Simulation summary

| formula | space group | system | functional | remark | result |
|---|---|---|---|---|---|
| KMn(CO$_{3}$)F | P$\bar{6}$c2, no. 188 | - | r2SCAN+U | - | magnetic moment per atom 0.00 μB/atom |
| BeZnSn$_{2}$As$_{4}$ | I$\bar{4}$2m, no. 121 | electrons in the conduction band | r2SCAN + SOC | The undoped crystal's own electrons and holes change the coefficient by 10 μV/K or more up to 10¹⁸ per cm³ at 600 K and up to 10¹⁹ at 900 K, and the second set's often at heavier doping and lower temperature too. Those values hang on the gap, and on giving electrons and holes the same relaxation time. r2SCAN usually makes a gap too narrow. HSE06 gives these bands a gap of 0.73 eV | maximum S²σ/τ at 300 K for abs(S) ≥ 100 μV/K 3.3 ×10¹⁰ W/(m K² s); maximum S²σ/τ at 600 K for abs(S) ≥ 100 μV/K 12 ×10¹⁰ W/(m K² s); maximum S²σ/τ at 900 K for abs(S) ≥ 100 μV/K 29 ×10¹⁰ W/(m K² s) |
| Na$_{2}$CaNpO$_{4}$ | P2/m, no. 10 | - | r2SCAN meta-GGA | - | Np local moment 2.56 μB |
| ThBi | Pm$\bar{3}$m, no. 221 | - | r2SCAN+rVV10 | - | Th spin moment magnitude (with SOC) 0.35 μB; net spin moment μ$_{S}$ from a spin-orbit calculation 0.69 μB per formula unit |
| (001)-oriented MnPd$_{10}$ surface | C2/m, no. 12 | d$_{slab}$ = 17.7 Å | GGA-PBEsol | - | surface energy γ 2.03 J/m² |
| AgBiCr$_{2}$O$_{8}$ | I$\bar{4}$, no. 82 | O vacancy defect, 8g (0.12, 0.24, 0.42) | r2SCAN with HSE06 band edges | further charges may be stable; By its imaginary polar vibration the perfect crystal would distort at 0 K, and these numbers are for the undistorted form | emission bandwidth at 300 K for hole capture by a center of charge +1 0.56 eV |
| PuAu$_{2}$Zn | R$\bar{3}$m, no. 166 | - | r2SCAN meta-GGA | - | energy of cohesion 3.34 eV atom⁻¹; density 14.04 g/cc; formation energy E$_{f}$ calculated with spin–orbit coupling (SOC) -0.446 eV atom⁻¹ |
| (01$\bar{1}$8)-oriented As$_{2}$Te$_{2}$Se surface | R$\bar{3}$m, no. 166 | terminated by Te over As | r2SCAN+rVV10 | - | out-of-plane displacement of outer tellurium atoms (positive away from the slab centre) -0.01 Å |
| beta-NiMn | - | under uniaxial strain of +1.5% in the [001] direction | rMS-RPBEl | - | DOS within ~0.2 eV of E$_{F}$ 0.563 states/eV per atom; mean Fermi speed 4.060 10⁵ m/s; spin polarization around the Fermi energy -38.29 %; largest local magnetic moment (spin contribution) 3.763 μB; elastic strain energy -0.415 meV atom⁻¹; stress along the uniaxial loading direction (positive for tension) -1.655 GPa |
| Zn$_{2}$SnS$_{4}$ | I$\bar{4}$2m, no. 121 | - | r2SCAN meta-GGA | - | calculated minimum direct band gap 2.18 eV; calculated electronic band gap E$_{g}$ with SOC included 2.17 eV |
| CaMgZn2Al | I-4m2 | - | r2SCAN meta-GGA | doubtful: two programs disagree under PBEsol | average nearest-neighbor distance 2.697 Å; lattice constant c 11.23 Å |
| Rb$_{2}$LiGeI$_{5}$ | Cmc2$_{1}$, no. 36 | - | r2SCAN+rVV10 | - | cell volume per atom 38.7 Å3/atom |